Computed values

- Al3InP2As2 (space group P1): GGA-PBE volume of the unit cell (16 atoms) 375.0 Å³
- lutetium tantalate (LuTaO4) (space group Cmc21, #36): HSE06 hybrid DFT unit cell volume 315.1 Å³, number of formula units Z 4
- BrCa3Cl2P (space group P4/mmm, #123): r2SCAN meta-GGA unit-cell volume 190.2 Å³, number of formula units Z 1
- D03 Fe3Ga (space group Fm-3m, #225): SevenNet-l3i5 (machine-learned potential) volume of the unit cell (Z = 4) 190.9 Å³
- Cl4KTl (space group I41/a, #88): PBEsol+D3(BJ) conventional cell volume (Z = 4) 673.2 Å³, volume per atom 28.05 Å³
- AsPdRh (space group Pnma, #62): r2SCAN meta-GGA unit-cell volume 180.5 Å³, number of formula units Z 4
- CaNiCu2 (space group R3m): PET-OMat-S (machine-learned potential) cell volume (hexagonal axes, 12 atoms) 212.8 Å³
- LaPdGa2Si (space group Imm2): GGA-PBEsol cell volume 184.8 Å³, number of formula units Z 2